Calculated properties

C22H38Cl2O8P2Pt in P-1
functional: r2SCAN+rVV10
volume: 9 Å³/atom

CuZnO₂ in C2/m
functional: r2SCAN+U
shear modulus: 59 GPa
Young's modulus: 156 GPa

C₆H₁₂Cl₆N₈O₂P₆ in P1̄
functional: r2SCAN+rVV10
energy above hull: 159 meV/atom
cohesive energy: 4.19 eV/atom
density: 2.04 g/cm³

LuMoO₃ in Immm
functional: r2SCAN
density: 8.33 g/cm³
energy above competing phases: 97 meV/atom
cohesive energy: 6.50 eV/atom

sudovikovite (platinum(IV) selenide), Lu-for-Pt substitution, 1 in 9
functional: r2SCAN
remark: doubtful: it includes the strain energy of another functional's geometry
substitution energy: -2.7 eV

Th₂Tl(2 1 1) surface in I4/mcm
functional: r2SCAN
surface energy: 1.1 J/m2

In₄Sn₃O₁₂ in P1, O vacancy, site 1a at 0.57 0.1 0.46, in the growth that favours it most
functional: r2SCAN with HSE06 band edges
remark: further charges may be stable
formation energy with Fermi level at valence band top (charge +2): -4.74 eV
formation energy with Fermi level at valence band top (charge +1): -2.03 eV
formation energy with Fermi level at valence band top (charge 0): 0.71 eV

CaHf(AsO₄)₂ in C2/m
functional: r2SCAN
remark: has imaginary modes
most imaginary phonon frequency: -20 cm-1
highest phonon frequency: 966 cm-1
highest longitudinal phonon frequency at gamma: 963 cm-1

LaNiRhSnSb in P4/nmm
functional: r2SCAN
permittivity at 633 nm (ε1): -2.0
permittivity at 633 nm (ε2): 18

SrMnO(BO₃) in Pnma, (1 0 0)-oriented surface, outermost layer O, subsurface B, from the bulk band edges
functional: HSE06
surface electron affinity: 3.0 eV

Mg₄Ag₃Sn in R3̄m
functional: r2SCAN
density: 5.83 g/cm³
energy above competing phases: 44 meV/atom
cohesive energy: 2.50 eV/atom
states at Fermi level: 0.29 per eV per atom

SrHgPaBr₆ in P3̄1c
functional: r2SCAN+rVV10
formation energy: -1.6 eV/atom

Cs5HBr4 in I4/mmm
functional: r2SCAN+rVV10
electron density of states mass: 0.68 m_e
effective density of conduction states at 300 K: 1.4e+19 per cm³
distance to the next conduction band: 0.20 eV
hole mass: 2.3 m_e
hole density of states mass: 3.9 m_e
effective density of valence states at 300 K: 1.9e+20 per cm³

Tl2RuBrCl5 in Fmm2
functional: r2SCAN+rVV10
magnetic moment: 0.0 μB/atom

BaBeTe₂ in I4̄2d
functional: r2SCAN+rVV10
volume: 31 Å³/atom

MnCo₂Ni₂ in C2/m
functional: PBEsol
formation energy: 0.0 eV/atom

V₂Ni₉Sb in P4/mmm
functional: r2SCAN + SOC
orbital moments (spins along c, V): -0.008 μB
orbital moments (spins along a, V): -0.006 μB

Sr3Zn3Ga8 in Immm
functional: r2SCAN
colour CIELAB (L*): 84
colour CIELAB (a*): -2
colour CIELAB (b*): -1
colour CIELAB (C*): 2

ZnCo₂Te₄ in Fd3̄m, at 600 K
functional: r2SCAN
lattice thermal conductivity: 4.7 W/(m K)
isotopically pure lattice thermal conductivity: 4.8 W/(m K)
lattice thermal conductivity in 100 nm grains: 2.8 W/(m K)
lattice thermal diffusivity: 2.7 mm²/s
isochoric heat capacity: 1.77 MJ/(m³ K)
heat capacity weighted anharmonic linewidth percent of frequency: 1.6

LaYCuZn in F4̄3m
functional: HSE06
volume: 24 Å³/atom

Sc6WO12 in R-3
functional: r2SCAN
compliances at 0 K (S11 + S12): 3.14 1/TPa
compliances at 0 K (S13): -1.15 1/TPa
compliances at 0 K (S33): 3.98 1/TPa

YNi₄As₂ in P4₂/mnm
functional: r2SCAN
mean on site force constant (Y): 141 N/m
mean on site force constant (Ni): 112 N/m
mean on site force constant (As): 183 N/m

Tl₂GaPuBr₆ in P2₁/c
functional: r2SCAN+U
energy above hull: 59 meV/atom
density: 5.64 g/cm³

glassy As₀.₄₄S₀.₂₉Se₀.₂₇
functional: r2SCAN with HSE06's shift
remark: a learned potential made the glass; this method failed a lab check: Tauc gap, between like materials
calculated Tauc gap: 1.695 eV